At the PET-MAD-S 1.6 (machine-learned potential) level, Nb2BiS6 (C2/m) shows a unit cell volume (Z = 2) of 431.0 Å³. At the hybrid DFT (HSE06) level, Y4AsC2Se (P2/m) shows a unit cell volume of 160.4 Å³ and a number of formula units Z of 1. At the r2SCAN+rVV10 level, CaEr$_{2}$Te$_{4}$ (P2/m) shows a unit cell volume of 235.2 Å³ and a number of formula units Z of 1. According to r2SCAN+U, LTT La$_{2}$NiO$_{4}$ has a unit cell volume (28 atoms) of 382.8 Å³ and a volume per atom of 13.67 Å³. According to DFT (r2SCAN), Mn$_{5}$Ge$_{2}$ (Ibam) has a unit cell volume of 407.7 Å³ and a number of atoms in the cell of 28. According to DFT (r2SCAN), FeGaO$_{4}$ (P2$_{1}$/c) (remark: not the ground state) has a unit cell volume of 114.4 Å³ and a number of atoms in the cell of 12. According to PET-MAD-S 1.6 (machine-learned potential), Nb$_{4}$C$_{3}$ (C2/m) has a unit cell volume (Z = 2) of 176.0 Å³. At the MACE-MPA-0 (machine-learned potential) level, SnSiO4 (C2) shows a unit cell volume (24 atoms) of 450.1 Å³ and a volume per atom of 18.76 Å³. At the DFT (PBEsol) level, SiGe (Cm) shows a unit cell volume of 437.3 Å³ and a number of formula units Z of 10. According to DFT (PBE), SnGeSi$_{4}$As$_{8}$ (Pm) has a unit cell volume of 361.3 Å³ and a number of formula units Z of 1. At the rev-vdW-DF2 level, neodymium tritelluride (NdTe$_{3}$) (Cmcm) shows a unit cell volume (16 atoms) of 500.0 Å³. At the DFT (r2SCAN) level, Pb$_{2}$SnZn$_{2}$Se$_{5}$ (I4mm) shows a unit cell volume (20 atoms) of 513.1 Å³ and a volume per atom of 25.66 Å³.